We ran DFT-PBEsol on sodium aluminum selenide (NaAlSe2) [C2/c] and found that its unit-cell volume is 385.9 Å³, its number of formula units Z is 4 and its volume per atom is 24.12 Å³.